Q: What does HSE06 with spin–orbit coupling give for Rh$_2$NbYSb$_2$ (Pmn2$_1$, #31)?
A: The intrinsic a-axis conductivity normalised by the relaxation time τ at 600 K is 0.00022 ×10¹⁸ per Ω m s, the intrinsic a-axis conductivity normalised by the relaxation time τ at 900 K is 0.013 ×10¹⁸ per Ω m s, the σ$_b$/τ (undoped, 600 K) is 4.1e-05 ×10¹⁸ per Ω m s, the σ$_b$/τ (undoped, 900 K) is 0.0028 ×10¹⁸ per Ω m s, the c-axis electrical conductivity per relaxation time σ/τ of the undoped material at 600 K is 0.00019 ×10¹⁸ per Ω m s and the c-axis electrical conductivity per relaxation time σ/τ of the undoped material at 900 K is 0.012 ×10¹⁸ per Ω m s.

Task: estimate the HSE06 with spin–orbit coupling result for Ba$_3$Sb$_2$O (Pbam, #55).
Answer: relaxation-time-normalized electrical conductivity of the undoped crystal at 600 K 0.0015 ×10¹⁸ per Ω m s and relaxation-time-normalized electrical conductivity of the undoped crystal at 900 K 0.047 ×10¹⁸ per Ω m s

Q: What does r²SCAN with spin–orbit coupling give for Cd$_2$CaP$_2$ (P$\bar{3}$m1, #164)?
A: The relaxation-time-normalized electrical conductivity of the undoped crystal at 900 K is 0.0019 ×10¹⁸ per Ω m s.

Task: estimate the r²SCAN with spin–orbit coupling result for CuLaS$_2$ (P2$_1$/c, #14).
Answer: relaxation-time-normalized electrical conductivity of the undoped crystal at 900 K 0.00041 ×10¹⁸ per Ω m s

Q: What does r²SCAN with spin–orbit coupling give for AlZn$_2$CuSe$_4$ (I$\bar{4}$2m, #121)?
A: The relaxation-time-normalized electrical conductivity of the undoped crystal at 900 K is 0.00093 ×10¹⁸ per Ω m s.

Task: estimate the r²SCAN with spin–orbit coupling result for Cu$_2$P$_7$ (C2/m, #12) (remark: The undoped crystal's own electrons and holes change the coefficient by 10 μV/K or more up to 10¹⁸ per cm³ at 900 K, and the second set's often at heavier doping and lower temperature too. Those values hang on the gap, and on giving electrons and holes the same relaxation time. r2SCAN usually makes a gap too narrow).
Answer: electrical conductivity per relaxation time σ/τ of the undoped material in its most conductive direction at 600 K 0.0024 ×10¹⁸ per Ω m s, electrical conductivity per relaxation time σ/τ of the undoped material in its most conductive direction at 900 K 0.061 ×10¹⁸ per Ω m s, σ$_2$/τ (undoped, 600 K) 0.0022 ×10¹⁸ per Ω m s, σ$_2$/τ (undoped, 900 K) 0.052 ×10¹⁸ per Ω m s, undoped conductivity-to-relaxation-time ratio in the third most conductive principal direction at 600 K 0.0012 ×10¹⁸ per Ω m s and undoped conductivity-to-relaxation-time ratio in the third most conductive principal direction at 900 K 0.030 ×10¹⁸ per Ω m s

Q: What does HSE06 with spin–orbit coupling give for ordered Sr$_{0.5}$Ca$_{0.5}$P (P$\bar{6}$2m, #189)?
A: The intrinsic a-axis conductivity normalised by the relaxation time τ at 600 K is 5.5e-05 ×10¹⁸ per Ω m s, the intrinsic a-axis conductivity normalised by the relaxation time τ at 900 K is 0.0044 ×10¹⁸ per Ω m s, the c-axis electrical conductivity per relaxation time σ/τ of the undoped material at 600 K is 0.00025 ×10¹⁸ per Ω m s and the c-axis electrical conductivity per relaxation time σ/τ of the undoped material at 900 K is 0.020 ×10¹⁸ per Ω m s.

Task: estimate the r²SCAN with spin–orbit coupling result for DyLi$_3$Sb$_2$ (P$\bar{3}$m1, #164) (remark: The undoped crystal's own electrons and holes change the coefficient by 10 μV/K or more up to 10¹⁹ per cm³ at 300 K, up to 10²⁰ at 600 K and up to 10²⁰ at 900 K, and the second set's often at heavier doping and lower temperature too. Those values, of which some even have their sign reversed, hang on the overlap, and on giving electrons and holes the same relaxation time. r2SCAN can close a real gap. In the DFT code and without spin-orbit coupling, HSE06 gives these bands a gap of 0.12 eV).
Answer: relaxation-time-normalized electrical conductivity of the undoped crystal at 300 K 4.6 ×10¹⁸ per Ω m s, relaxation-time-normalized electrical conductivity of the undoped crystal at 600 K 7.5 ×10¹⁸ per Ω m s and relaxation-time-normalized electrical conductivity of the undoped crystal at 900 K 11 ×10¹⁸ per Ω m s

Task: estimate the HSE06 with spin–orbit coupling result for 4H-SnSe$_2$.
Answer: relaxation-time-normalized electrical conductivity of the undoped crystal at 600 K 0.00066 ×10¹⁸ per Ω m s and relaxation-time-normalized electrical conductivity of the undoped crystal at 900 K 0.034 ×10¹⁸ per Ω m s

Q: What does r²SCAN with spin–orbit coupling give for Ca3Te2Se (Immm)?
A: The intrinsic a-axis conductivity normalised by the relaxation time τ at 900 K is 0.00016 ×10¹⁸ per Ω m s, the σ$_b$/τ (undoped, 900 K) is 0.00013 ×10¹⁸ per Ω m s and the c-axis electrical conductivity per relaxation time σ/τ of the undoped material at 900 K is 0.00012 ×10¹⁸ per Ω m s.

Task: estimate the r²SCAN with spin–orbit coupling result for ZnBa$_2$SbN (P2$_1$/m, #11) (remark: The undoped crystal's own electrons and holes change the coefficient by 10 μV/K or more up to 10¹⁸ per cm³ at 600 K and up to 10¹⁹ at 900 K, and the second set's often at heavier doping and lower temperature too. Those values hang on the gap, and on giving electrons and holes the same relaxation time. r2SCAN usually makes a gap too narrow. HSE06 gives these bands a gap of 0.96 eV).
Answer: undoped conductivity-to-relaxation-time ratio in the third most conductive principal direction at 300 K 6.4e-06 ×10¹⁸ per Ω m s, undoped conductivity-to-relaxation-time ratio in the third most conductive principal direction at 600 K 0.0067 ×10¹⁸ per Ω m s and undoped conductivity-to-relaxation-time ratio in the third most conductive principal direction at 900 K 0.077 ×10¹⁸ per Ω m s

Task: estimate the HSE06 with spin–orbit coupling result for AlIn$_2$AsSe$_3$ (Cm, #8).
Answer: relaxation-time-normalized electrical conductivity of the undoped crystal at 900 K 0.0016 ×10¹⁸ per Ω m s

Q: What does r²SCAN with spin–orbit coupling give for Cu2HgSnTeS3 (Cm) (remark: The undoped crystal's own electrons and holes change the coefficient by 10 μV/K or more up to 10¹⁹ per cm³ at 300 K, up to 10²⁰ at 600 K and up to 10²⁰ at 900 K, and the second set's often at heavier doping and lower temperature too. Those values, of which some even have their sign reversed, hang on the gap, and on giving electrons and holes the same relaxation time. r2SCAN usually makes a gap too narrow. HSE06 gives these bands a gap of 0.51 eV)?
A: The relaxation-time-normalized electrical conductivity of the undoped crystal at 300 K is 0.67 ×10¹⁸ per Ω m s, the relaxation-time-normalized electrical conductivity of the undoped crystal at 600 K is 2.1 ×10¹⁸ per Ω m s and the relaxation-time-normalized electrical conductivity of the undoped crystal at 900 K is 4.6 ×10¹⁸ per Ω m s.

Q: What does r²SCAN with spin–orbit coupling give for MgAuO2 (Cmmm) (remark: The undoped crystal's own electrons and holes change the coefficient by 10 μV/K or more up to 10²⁰ per cm³ at 300 K, up to 10²⁰ at 600 K and up to 10²¹ at 900 K, and the second set's often at heavier doping and lower temperature too. Those values, of which some even have their sign reversed, hang on the overlap, and on giving electrons and holes the same relaxation time. r2SCAN can close a real gap. HSE06 gives these bands a gap of 0.37 eV)?
A: The relaxation-time-normalized electrical conductivity of the undoped crystal at 300 K is 20 ×10¹⁸ per Ω m s, the relaxation-time-normalized electrical conductivity of the undoped crystal at 600 K is 25 ×10¹⁸ per Ω m s and the relaxation-time-normalized electrical conductivity of the undoped crystal at 900 K is 31 ×10¹⁸ per Ω m s.

Task: estimate the r²SCAN with spin–orbit coupling result for tetragonal Ag2CuVTe4 (P-42m) (remark: The undoped crystal's own electrons and holes change the coefficient by 10 μV/K or more up to 10¹⁸ per cm³ at 600 K and up to 10¹⁹ at 900 K, and the second set's often at heavier doping and lower temperature too. Those values hang on the gap, and on giving electrons and holes the same relaxation time. r2SCAN usually makes a gap too narrow).
Answer: intrinsic a-axis conductivity normalised by the relaxation time τ at 300 K 8.5e-05 ×10¹⁸ per Ω m s, intrinsic a-axis conductivity normalised by the relaxation time τ at 600 K 0.060 ×10¹⁸ per Ω m s, intrinsic a-axis conductivity normalised by the relaxation time τ at 900 K 0.66 ×10¹⁸ per Ω m s, c-axis electrical conductivity per relaxation time σ/τ of the undoped material at 300 K 4e-05 ×10¹⁸ per Ω m s, c-axis electrical conductivity per relaxation time σ/τ of the undoped material at 600 K 0.029 ×10¹⁸ per Ω m s and c-axis electrical conductivity per relaxation time σ/τ of the undoped material at 900 K 0.37 ×10¹⁸ per Ω m s

Q: What does HSE06 with spin–orbit coupling give for ScRh3C (Pm-3m)?
A: The relaxation-time-normalized electrical conductivity of the undoped crystal at 300 K is 7.5 ×10¹⁸ per Ω m s, the relaxation-time-normalized electrical conductivity of the undoped crystal at 600 K is 12 ×10¹⁸ per Ω m s and the relaxation-time-normalized electrical conductivity of the undoped crystal at 900 K is 20 ×10¹⁸ per Ω m s.

Task: estimate the r²SCAN with spin–orbit coupling result for Ba$_5$As$_2$O$_2$ (Ima2, #46).
Answer: relaxation-time-normalized electrical conductivity of the undoped crystal at 900 K 0.0014 ×10¹⁸ per Ω m s

Q: What does r²SCAN with spin–orbit coupling give for AuMgLaP$_2$ (P3m1, #156) (remark: The undoped crystal's own electrons and holes change the coefficient by 10 μV/K or more up to 10¹⁸ per cm³ at 600 K and up to 10¹⁹ at 900 K, and the second set's often at heavier doping and lower temperature too. Those values hang on the gap, and on giving electrons and holes the same relaxation time. r2SCAN usually makes a gap too narrow. HSE06 gives these bands a gap of 0.81 eV)?
A: The intrinsic a-axis conductivity normalised by the relaxation time τ at 300 K is 4.9e-05 ×10¹⁸ per Ω m s, the intrinsic a-axis conductivity normalised by the relaxation time τ at 600 K is 0.034 ×10¹⁸ per Ω m s, the intrinsic a-axis conductivity normalised by the relaxation time τ at 900 K is 0.40 ×10¹⁸ per Ω m s, the c-axis electrical conductivity per relaxation time σ/τ of the undoped material at 300 K is 4.9e-05 ×10¹⁸ per Ω m s, the c-axis electrical conductivity per relaxation time σ/τ of the undoped material at 600 K is 0.031 ×10¹⁸ per Ω m s and the c-axis electrical conductivity per relaxation time σ/τ of the undoped material at 900 K is 0.33 ×10¹⁸ per Ω m s.

Q: What does HSE06 with spin–orbit coupling give for Ca3AlAs3 (Pnma)?
A: The relaxation-time-normalized electrical conductivity of the undoped crystal at 600 K is 1.8e-05 ×10¹⁸ per Ω m s and the relaxation-time-normalized electrical conductivity of the undoped crystal at 900 K is 0.0022 ×10¹⁸ per Ω m s.

Q: What does r²SCAN with spin–orbit coupling give for wurtzite-stannite SnHgAg$_2$Se$_4$ (remark: The undoped crystal's own electrons and holes change the coefficient by 10 μV/K or more up to 10¹⁹ per cm³ at 300 K, up to 10²⁰ at 600 K and up to 10²⁰ at 900 K, and the second set's often at heavier doping and lower temperature too. Those values, of which some even have their sign reversed, hang on the gap, and on giving electrons and holes the same relaxation time. r2SCAN usually makes a gap too narrow. HSE06 gives these bands a gap of 0.41 eV)?
A: The relaxation-time-normalized electrical conductivity of the undoped crystal at 300 K is 0.66 ×10¹⁸ per Ω m s, the relaxation-time-normalized electrical conductivity of the undoped crystal at 600 K is 1.7 ×10¹⁸ per Ω m s and the relaxation-time-normalized electrical conductivity of the undoped crystal at 900 K is 3.0 ×10¹⁸ per Ω m s.

Task: estimate the HSE06 with spin–orbit coupling result for InCdPSe (R3m, #160).
Answer: intrinsic a-axis conductivity normalised by the relaxation time τ at 900 K 0.0016 ×10¹⁸ per Ω m s and c-axis electrical conductivity per relaxation time σ/τ of the undoped material at 900 K 0.0014 ×10¹⁸ per Ω m s

Task: estimate the r²SCAN with spin–orbit coupling result for ZnAgAsO$_4$ (I$\bar{4}$, #82).
Answer: intrinsic a-axis conductivity normalised by the relaxation time τ at 900 K 0.0020 ×10¹⁸ per Ω m s and c-axis electrical conductivity per relaxation time σ/τ of the undoped material at 900 K 0.0016 ×10¹⁸ per Ω m s

Task: estimate the r²SCAN with spin–orbit coupling result for SnPtSe (Pca2$_1$, #29) (remark: The undoped crystal's own electrons and holes change the coefficient by 10 μV/K or more up to 10¹⁹ per cm³ at 600 K and up to 10²⁰ at 900 K, and the second set's often at heavier doping and lower temperature too. Those values, of which some even have their sign reversed, hang on the gap, and on giving electrons and holes the same relaxation time. r2SCAN usually makes a gap too narrow. HSE06 gives these bands a gap of 0.67 eV).
Answer: intrinsic a-axis conductivity normalised by the relaxation time τ at 300 K 0.00041 ×10¹⁸ per Ω m s, intrinsic a-axis conductivity normalised by the relaxation time τ at 600 K 0.11 ×10¹⁸ per Ω m s, intrinsic a-axis conductivity normalised by the relaxation time τ at 900 K 0.89 ×10¹⁸ per Ω m s, σ$_b$/τ (undoped, 300 K) 0.00044 ×10¹⁸ per Ω m s, σ$_b$/τ (undoped, 600 K) 0.12 ×10¹⁸ per Ω m s and σ$_b$/τ (undoped, 900 K) 1.1 ×10¹⁸ per Ω m s

Q: What does r²SCAN with spin–orbit coupling give for HfAg$_2$TeO$_6$ (R3, #146) (remark: The undoped crystal's own electrons and holes change the coefficient by 10 μV/K or more up to 10¹⁹ per cm³ at 900 K, and the second set's often at heavier doping and lower temperature too. Those values, of which some even have their sign reversed, hang on the gap, and on giving electrons and holes the same relaxation time. r2SCAN usually makes a gap too narrow. HSE06 gives these bands a gap of 2.31 eV)?
A: The relaxation-time-normalized electrical conductivity of the undoped crystal at 900 K is 0.018 ×10¹⁸ per Ω m s.

Task: estimate the r²SCAN with spin–orbit coupling result for Ga$_4$HgSb$_4$Te (R3m, #160) (remark: The undoped crystal's own electrons and holes change the coefficient by 10 μV/K or more up to 10¹⁸ per cm³ at 300 K, up to 10¹⁹ at 600 K and up to 10¹⁹ at 900 K, and the second set's often at heavier doping and lower temperature too. Those values, of which some even have their sign reversed, hang on the gap, and on giving electrons and holes the same relaxation time. r2SCAN can close a real gap. HSE06 gives these bands a gap of 0.34 eV).
Answer: intrinsic a-axis conductivity normalised by the relaxation time τ at 300 K 0.27 ×10¹⁸ per Ω m s, intrinsic a-axis conductivity normalised by the relaxation time τ at 600 K 0.86 ×10¹⁸ per Ω m s, intrinsic a-axis conductivity normalised by the relaxation time τ at 900 K 2.1 ×10¹⁸ per Ω m s and c-axis electrical conductivity per relaxation time σ/τ of the undoped material at 600 K 0.49 ×10¹⁸ per Ω m s

Task: estimate the r²SCAN with spin–orbit coupling result for Mo$_2$V$_2$O$_{11}$ (R$\bar{3}$m, #166) (remark: The undoped crystal's own electrons and holes change the coefficient by 10 μV/K or more up to 10¹⁸ per cm³ at 600 K and up to 10¹⁹ at 900 K, and the second set's often at heavier doping and lower temperature too. Those values, of which some even have their sign reversed, hang on the gap, and on giving electrons and holes the same relaxation time. r2SCAN usually makes a gap too narrow. HSE06 gives these bands a gap of 1.74 eV).
Answer: relaxation-time-normalized electrical conductivity of the undoped crystal at 600 K 0.0013 ×10¹⁸ per Ω m s and relaxation-time-normalized electrical conductivity of the undoped crystal at 900 K 0.052 ×10¹⁸ per Ω m s

Task: estimate the r²SCAN with spin–orbit coupling result for IrNbS$_4$ (Pmn2$_1$, #31) (remark: The undoped crystal's own electrons and holes change the coefficient by 10 μV/K or more up to 10¹⁸ per cm³ at 300 K, up to 10²⁰ at 600 K and up to 10²⁰ at 900 K, and the second set's often at heavier doping and lower temperature too. Those values, of which some even have their sign reversed, hang on the gap, and on giving electrons and holes the same relaxation time. r2SCAN usually makes a gap too narrow. HSE06 gives these bands a gap of 0.85 eV).
Answer: relaxation-time-normalized electrical conductivity of the undoped crystal at 300 K 0.0039 ×10¹⁸ per Ω m s, relaxation-time-normalized electrical conductivity of the undoped crystal at 600 K 0.32 ×10¹⁸ per Ω m s and relaxation-time-normalized electrical conductivity of the undoped crystal at 900 K 1.6 ×10¹⁸ per Ω m s

Task: estimate the r²SCAN with spin–orbit coupling result for Ag$_3$AsO$_4$ (R3c, #161) (remark: The undoped crystal's own electrons and holes change the coefficient by 10 μV/K or more up to 10¹⁸ per cm³ at 300 K, up to 10²⁰ at 600 K and up to 10²⁰ at 900 K, and the second set's often at heavier doping and lower temperature too. Those values, of which some even have their sign reversed, hang on the gap, and on giving electrons and holes the same relaxation time. r2SCAN usually makes a gap too narrow. HSE06 gives these bands a gap of 1.40 eV).
Answer: intrinsic a-axis conductivity normalised by the relaxation time τ at 300 K 0.0026 ×10¹⁸ per Ω m s, intrinsic a-axis conductivity normalised by the relaxation time τ at 600 K 0.27 ×10¹⁸ per Ω m s, intrinsic a-axis conductivity normalised by the relaxation time τ at 900 K 1.5 ×10¹⁸ per Ω m s, c-axis electrical conductivity per relaxation time σ/τ of the undoped material at 300 K 0.0034 ×10¹⁸ per Ω m s, c-axis electrical conductivity per relaxation time σ/τ of the undoped material at 600 K 0.35 ×10¹⁸ per Ω m s and c-axis electrical conductivity per relaxation time σ/τ of the undoped material at 900 K 2.0 ×10¹⁸ per Ω m s

Q: What does HSE06 with spin–orbit coupling give for cubic InN?
A: The relaxation-time-normalized electrical conductivity of the undoped crystal at 300 K is 0.00026 ×10¹⁸ per Ω m s, the relaxation-time-normalized electrical conductivity of the undoped crystal at 600 K is 0.068 ×10¹⁸ per Ω m s and the relaxation-time-normalized electrical conductivity of the undoped crystal at 900 K is 0.49 ×10¹⁸ per Ω m s.

Task: estimate the r²SCAN with spin–orbit coupling result for BiAsTe3 (P21/m) (remark: The undoped crystal's own electrons and holes change the coefficient by 10 μV/K or more up to 10¹⁸ per cm³ at 300 K, up to 10²⁰ at 600 K and up to 10²⁰ at 900 K, and the second set's often at heavier doping and lower temperature too. Those values, of which some even have their sign reversed, hang on the gap, and on giving electrons and holes the same relaxation time. r2SCAN usually makes a gap too narrow. HSE06 gives these bands a gap of 0.40 eV).
Answer: electrical conductivity per relaxation time σ/τ of the undoped material in its most conductive direction at 300 K 0.027 ×10¹⁸ per Ω m s, electrical conductivity per relaxation time σ/τ of the undoped material in its most conductive direction at 600 K 1.0 ×10¹⁸ per Ω m s, electrical conductivity per relaxation time σ/τ of the undoped material in its most conductive direction at 900 K 3.9 ×10¹⁸ per Ω m s, σ$_2$/τ (undoped, 300 K) 0.020 ×10¹⁸ per Ω m s, σ$_2$/τ (undoped, 600 K) 0.92 ×10¹⁸ per Ω m s and σ$_2$/τ (undoped, 900 K) 3.8 ×10¹⁸ per Ω m s

Task: estimate the HSE06 with spin–orbit coupling result for ordered Ba$_{1.5}$Ca$_{0.5}$Ge (Ibam, #72).
Answer: relaxation-time-normalized electrical conductivity of the undoped crystal at 300 K 0.0017 ×10¹⁸ per Ω m s, relaxation-time-normalized electrical conductivity of the undoped crystal at 600 K 0.12 ×10¹⁸ per Ω m s and relaxation-time-normalized electrical conductivity of the undoped crystal at 900 K 0.63 ×10¹⁸ per Ω m s

Q: What does r²SCAN with spin–orbit coupling give for YRbTe$_2$ (P6$_3$/mmc, #194)?
A: The relaxation-time-normalized electrical conductivity of the undoped crystal at 900 K is 0.0017 ×10¹⁸ per Ω m s.